Calculated properties

Nb3Mo13 [Amm2], under 10 GPa pressure / HSE06 hybrid DFT / volume per atom: 15.2 A^3/atom
cubic RbBr (110)/cubic SiGe (110) / r2SCAN+rVV10 with HSE06 band edges / hole barrier from RbBr into SiGe: -3.49 eV / electron barrier from SiGe into RbBr: 0.86 eV
Ba4GeTeI2 [P2/m], N_Ge defect, 1/4 substitution / r2SCAN meta-GGA / theoretical largest gap near EF: 0.317 eV / theoretical occupied-unoccupied gap: 0.000 eV
a-Ge33.33O66.67 (at.%), C_Ge defect, site-averaged, EF at VBM, referenced to graphite and elemental Ge / r2SCAN meta-GGA (remark: the same calculation in HSE06 failed its lab check; a learned potential made the glass) / E_form for charge state +1: 1.82 eV / E_form for charge state 0: 2.08 eV / E_form for charge state -1: 6.62 eV / E_form for charge state -2: 9.98 eV
NaNbO2F2 [P21/c], electrons / r2SCAN+SOC / Seebeck coefficient α for a doping density of 1e+18/cm³ at 900 K: -809 μV/K / Seebeck coefficient α for a doping density of 1e+19/cm³ at 900 K: -611 μV/K / Seebeck coefficient α for a doping density of 1e+20/cm³ at 900 K: -412 μV/K / Seebeck coefficient α for a doping density of 1e+21/cm³ at 900 K: -212 μV/K
Ca3RhC4 [C2/m] / r2SCAN meta-GGA / imaginary part of the dielectric constant due to interband transitions at 0.5 eV: 16 / imaginary part of the dielectric constant due to interband transitions at 0.75 eV: 11 / imaginary part of the dielectric constant due to interband transitions at 1 eV: 6.3 / imaginary part of the dielectric constant due to interband transitions at 1.25 eV: 3.6 / imaginary part of the dielectric constant due to interband transitions at 1.5 eV: 4.9 / imaginary part of the dielectric constant due to interband transitions at 2 eV: 5.1
K2Cu2GeS4 [P2/c] / r2SCAN meta-GGA / distance to the convex hull: 8 meV/atom / atomization energy per atom: 3.62 eV per atom / density: 3.49 g/cm3
Si0.90625Sn0.09375/Si0.71875Ge0.28125 heterojunction (substrate: Si(001)) / HSE06+SOC / electron barrier from Si0.90625Sn0.09375 into Si0.71875Ge0.28125: 0.120 eV / theoretical Eg(Si0.90625Sn0.09375): 0.693 eV / theoretical Eg(Si0.71875Ge0.28125): 0.915 eV
Y3CSb [Cmcm] / r2SCAN meta-GGA / heat of formation: -0.83 eV per atom
NaIrF6 [R-3], -1.5% uniaxial strain along [1-100] / DFT (PBEsol) (remark: doubtful: two programs disagree under PBEsol) / volume per atom: 16.1 A^3/atom
Na2AgF6 [P21/c] / r2SCAN shifted to the HSE06 gap / n (E ∥ b, λ = 589 nm): 1.78 / refractive index nc at 589 nm: 1.81 / refractive index along a* (λ = 589 nm): 1.88
LuZn2In [Fm-3m] / r2SCAN meta-GGA (remark: doubtful: two programs disagree under PBEsol) / bulk resistivity at room temperature: 18.7 μΩ cm
PtAuTe4 [C2/m] / r2SCAN+rVV10 / hyperbolic bandwidth: 0.00 eV / C* (CIE L*C*h): 6 / CIE 1976 lightness (L*): 89 / a*: -1 / b* (yellowness/blueness): 6 / minimum plasma frequency over polarization directions: 3.45 eV
Cs2FeO4 [Pnma] / r2SCAN+U / distance to the convex hull: 45 meV/atom / density: 4.36 g/cm3
Ruddlesden-Popper Sr3Co2O7 / r2SCAN+U / B0: 131 GPa
CsVHP3O10 [C2/c] / r2SCAN+U / ⟨q_Bader⟩(Cs): 0.92 e / ⟨q_Bader⟩(V): 2.08 e / ⟨q_Bader⟩(H): 0.68 e / ⟨q_Bader⟩(P): 3.89 e / ⟨q_Bader⟩(O): -1.53 e
ScWMo4 [C2/m] / r2SCAN meta-GGA / theoretical bandgap: 0.00 eV
Cr7Al45 [C2/m], (001) surface, ending in 3 Al over Cr / r2SCAN meta-GGA / E_vac − EF: 4.52 eV
MgAg2MoSe4 [I-4] / AM05 (remark: not the ground state) / largest local magnetic moment (spin contribution): 1.368 μB
Y2OI3 [C2/m] / r2SCAN+rVV10 / elastic constant C46: -1.7 GPa
rhombohedral Ba3Nb2O8 (0001)/rhombohedral RbDyO2 (0001) / r2SCAN+rVV10 with HSE06 band edges (remark: 4f levels left out) / hole barrier from Ba3Nb2O8 into RbDyO2: -1.72 eV / electron barrier from RbDyO2 into Ba3Nb2O8: -0.570 eV
Ag3PdBr7 [Cm] / r2SCAN+rVV10 shifted to the HSE06 gap / 589 nm refractive index for polarization 51° off the c-axis: 1.99 / n (E ∥ b, λ = 589 nm): 2.49 / 589 nm refractive index along an indicatrix axis inclined at 20° to a: 2.48
LiBF4 [P3121] / r2SCAN meta-GGA / electron Fröhlich coupling constant: 4.95 / binding energy of the electron polaron: 283 meV / polaron mass for electrons: 2.7 mₑ / valence-band Fröhlich constant: 31.3 / average energy of the polar longitudinal-optic modes: 53 meV
CsHg2 [Imma], no spin / r2SCAN meta-GGA / heat of formation: -0.29 eV per atom